First-principles data

At the r²SCAN with HSE06 band edges level, a $\mathrm{V_{Ba}}$ center in Ba$_{2}$WO$_{5}$ (Pnma, No. 62) (growth environment most conducive to this defect, lattice site 4c (0.02, 0.25, 0.21)) (remark: further charges may be stable) shows a formation energy with Fermi level in mid gap of 1.13 eV. At the r²SCAN+rVV10 with HSE06 band edges level, a $\mathrm{N_{Se}}$ center in Sb$_{4}$Se$_{3}$S$_{3}$ (Pmc2$_{1}$, No. 26) (lattice site 2a (0 0.05 0.69), growth environment most favourable for its incorporation) (remark: further charges may be stable) shows a formation energy with Fermi level in mid gap of 2.28 eV. At the r²SCAN with HSE06 band edges level, a $\mathrm{O_{i}}$ center in Ca(OH)Cl (P6$_{3}$mc, No. 186) (at the allowed chemical potentials that minimize its formation energy) (remark: further charges may be stable) shows a formation energy with Fermi level in mid gap of 2.21 eV. According to r²SCAN with HSE06 band edges, U vacancy in Li4UO5 (I4/m) (in the growth that favours it most) has a formation energy with Fermi level in mid gap of 6.41 eV. At the r²SCAN+rVV10 with HSE06 band edges level, a $\mathrm{F_{Se}}$ center in MgCd$_{2}$Se$_{2}$S (Cmc2$_{1}$, No. 36) (at the allowed chemical potentials that minimize its formation energy) (remark: further charges may be stable) shows a formation energy with Fermi level in mid gap of 1.40 eV. According to r²SCAN+rVV10 with HSE06 band edges, Cl vacancy in HgCd3Cl8 (R-3m) (site 18h at 0.16 0.84 0.58, in equilibrium with the phases into which the crystal would decompose) has a formation energy with Fermi level in mid gap of 1.08 eV. At the r²SCAN with HSE06 band edges level, a $\mathrm{V_{N}}$ center in SrMg$_{3}$SiN$_{4}$ (I4$_{1}$/a, No. 88) (16f (0.05, 0.08, 0.2), growth conditions giving the lowest defect formation energy) (remark: further charges may be stable) shows a formation energy with Fermi level in mid gap of 1.01 eV. According to r²SCAN with HSE06 band edges, a $\mathrm{H_{i}}$ center in monoclinic ZrO$_{2}$ (at the allowed chemical potentials that minimize its formation energy) has a formation energy with Fermi level in mid gap of 0.70 eV. According to r²SCAN with HSE06 band edges, a $\mathrm{V_{Ga}}$ center in Ga$_{5}$P$_{3}$Se$_{3}$ (Pmm2, No. 25) (lattice site 1a (0 0 0), growth environment most favourable for its incorporation) (remark: further charges may be stable) has a formation energy with Fermi level in mid gap of 1.84 eV. At the r²SCAN with HSE06 band edges level, a $\mathrm{N_{O}}$ center in MgO$_{2}$ (Pa$\bar{3}$, No. 205) (in equilibrium with the competing phases the host would decompose into) shows a formation energy with Fermi level in mid gap of 3.99 eV. According to r²SCAN+rVV10 with HSE06 band edges, a $\mathrm{Cr_{Y}}$ center in RbYS$_{2}$ (R$\bar{3}$m, No. 166) (at the allowed chemical potentials that minimize its formation energy) (remark: further charges may be stable) has a formation energy with Fermi level in mid gap of 0.77 eV. According to r²SCAN+rVV10 with HSE06 band edges, a $\mathrm{O_{Br}}$ center in RbTi$_{2}$Br$_{9}$ (P2/c, No. 13) (Wyckoff position 2f (0.5, 0.46, 0.25), chemical potentials set by the host's decomposition products) has a formation energy with Fermi level in mid gap of 1.61 eV. At the r²SCAN with HSE06 band edges level, a $\mathrm{Ge_{Zn}}$ center in CdZnGe$_{2}$P$_{4}$ (I$\bar{4}$, No. 82) (at the allowed chemical potentials that minimize its formation energy) shows a formation energy with Fermi level in mid gap of 1.07 eV. At the r²SCAN+rVV10 with HSE06 band edges level, a $\mathrm{V_{Cd}}$ center in MgCd$_{4}$Te$_{5}$ (R3m, No. 160) (lattice site 3a (0 0 0.2), growth environment most favourable for its incorporation) shows a formation energy with Fermi level in mid gap of 1.19 eV. At the r²SCAN with HSE06 band edges level, a $\mathrm{V_{Br}}$ center in BiCdS$_{2}$Br (C2/m, No. 12) (at the allowed chemical potentials that minimize its formation energy) (remark: further charges may be stable) shows a formation energy with Fermi level in mid gap of 0.38 eV. At the r²SCAN+rVV10 with HSE06 band edges level, interstitial H in Sc2CF2 (P-3m1) (in the growth that favours it most) (remark: further charges may be stable) shows a formation energy with Fermi level in mid gap of 0.94 eV.